DFT results

1. Pt3MgO6 in Cmmm, orthorhombic: r²SCAN calculated density 10.46 g/cm^3, energy relative to competing phases -42 meV atom⁻¹, cohesion energy 4.71 eV/atom